Computed values

Q: What does r²SCAN+U give for Sr2MnAlO5 (Ima2)?
A: The unit-cell volume (36 atoms) is 471.2 Å³.

Q: What does PBE give for CaOs2Si2 (I4/mmm)?
A: The unit-cell volume is 172.0 Å³, the number of formula units Z is 2 and the volume per atom is 17.20 Å³.

Q: What does r²SCAN give for Na2LiTlI4 (Cmmm)?
A: The unit cell volume is 553.7 Å³ and the number of atoms in the cell is 16.

Q: What does PBEsol give for NNbO2Pb (P4/mmm, No. 123)?
A: The cell volume V (5 atoms) is 66.03 Å³ and the volume per atom is 13.21 Å³.

Q: What does PBE give for PdSn4 (Ccce, No. 68)?
A: The cell volume is 498.3 Å³ and the number of formula units Z is 4.

Task: estimate the PBE result for BaPbBiSbS6 (Cm).
Answer: conventional cell volume 541.6 Å³, number of atoms in the cell 20 and volume per atom 27.08 Å³

Q: What does PBEsol give for Cs2F6LuNa (Fm-3m, No. 225)?
A: The unit cell volume (Z = 4) is 717.2 Å³.

Task: estimate the r²SCAN+rVV10 result for BiGe2InS5 (P3m1, No. 156).
Answer: cell volume V 406.3 Å³ and number of atoms in the cell 18